| crystal | space group | functional | result |
|---|---|---|---|
| C8H14O6Se2 | P-1, #2 | LDA | electron effective mass 1.79 mₑ |
| fergusonite NbLuO4 | C2/c, #15 | r²SCAN | zz component of the Lu electric-field-gradient tensor in its principal axis system 5.45 ×10²¹ V/m²; η of the EFG at Lu 0.49; modulus of the lutetium nuclear quadrupole coupling e²Qq/h 460 MHz; highest nuclear quadrupole resonance frequency of lutetium 96.1 MHz; zz component of the Nb electric-field-gradient tensor in its principal axis system -9.87 ×10²¹ V/m²; η of the EFG at Nb 0.62 |
| Hf-Zn-Ga compound HfZn2Ga2 | Cmcm, #63 | r²SCAN | average interband ε₂ between 800 and 2500 nm 35 |
| rubidium cobalt tantalum sulfide RbCoTaS3 | P21/m, #11 | HSE | computed Eg (direct) 0.92 eV |